Calculated properties

Task: estimate the LDA result for hexagonal dipalladium silicide (P6_3/mmc) (external pressure of 5 GPa).
Answer: mean density of states in a window of roughly ±0.2 eV centred on E_F 0.446 states/eV per atom

Q: What does r2SCAN give for hexagonal ScNb2B6 (P6/mmm)?
A: The mean density of states in a window of roughly ±0.2 eV centred on E_F is 0.205 states/eV per atom.

Q: What does revTPSS give for orthorhombic chromium tetraboride (Immm) (uniaxially strained by +1.6% along [100], zero transverse strain)?
A: The mean density of states in a window of roughly ±0.2 eV centred on E_F is 0.126 states/eV per atom.

Q: What does rev-vdW-DF2 give for cubic ZrV4Mo (F-43m) (remark: doubtful: the average over energy may be far from the value at the Fermi level itself, and can even change the other way)?
A: The mean density of states in a window of roughly ±0.2 eV centred on E_F is 1.429 states/eV per atom.

Q: What does rMS-RPBEl give for hexagonal titanium(II) selenide (P6_3/mmc) (uniaxial strain ∥ [0001]: -0.5%)?
A: The mean density of states in a window of roughly ±0.2 eV centred on E_F is 0.557 states/eV per atom, the Fermi-surface average of v_F is 2.503 10⁵ m/s, the elastic strain energy is 0.256 meV/atom and the uniaxial stress σ (positive in tension) is -0.940 GPa.

Task: estimate the LDA result for monoclinic tungsten diphosphide (C2/m) (+3% equibiaxial strain in (100)).
Answer: mean density of states in a window of roughly ±0.2 eV centred on E_F 0.304 states/eV per atom

Task: estimate the PBEsol result for the (001) surface plane of tetragonal ScZrGe (P4/nmm) (7.5 Å slab).
Answer: mean density of states in a window of roughly ±0.2 eV centred on E_F 0.668 states/eV per atom

Task: estimate the mBEEF result for trigonal Ge3SSe3Te2 (P3m1) ((0001) biaxial strain, ε_∥ = -3.6%, ε_⊥ = 0).
Answer: mean density of states in a window of roughly ±0.2 eV centred on E_F 0.460 states/eV per atom

Task: estimate the r2SCAN+SOC result for hexagonal Mg3PdGa2Al3 (P-62m).
Answer: mean density of states in a window of roughly ±0.2 eV centred on E_F 0.337 states/eV per atom

Task: estimate the r2SCAN result for Ga4PBi3 (R3m).
Answer: mean density of states in a window of roughly ±0.2 eV centred on E_F 0.088 states/eV per atom

Q: What does MS1 give for tetragonal La2Ni4CoSi3 (P-4m2)?
A: The mean density of states in a window of roughly ±0.2 eV centred on E_F is 0.734 states/eV per atom, the spin polarization P close to the Fermi level is -5.48 % and the largest atomic spin magnetic moment is 1.851 μB.

Q: What does PBEsol give for A15 V3Sn (Pm-3n) (-0.5% biaxial strain in the (001) plane)?
A: The mean density of states in a window of roughly ±0.2 eV centred on E_F is 1.564 states/eV per atom, the elastic strain energy is 0.258 meV/atom and the mean biaxial stress (tension positive) is -0.795 GPa.

Q: What does PBEsol give for orthorhombic LaLu5IrTe2 (Amm2)?
A: The mean density of states in a window of roughly ±0.2 eV centred on E_F is 0.741 states/eV per atom.

Task: estimate the LAK result for hexagonal Ta2NbN3 (P-6) ((0001) biaxial strain, ε_∥ = +1.5%, ε_⊥ = 0).
Answer: mean density of states in a window of roughly ±0.2 eV centred on E_F 0.091 states/eV per atom

Q: What does r2SCAN+SOC give for tetragonal BaPtSi3 (I4mm)?
A: The mean density of states in a window of roughly ±0.2 eV centred on E_F is 0.310 states/eV per atom.

Q: What does MS0 give for trigonal AuB (P-3m1)?
A: The mean density of states in a window of roughly ±0.2 eV centred on E_F is 0.344 states/eV per atom and the Fermi-surface average of v_F is 8.186 10⁵ m/s.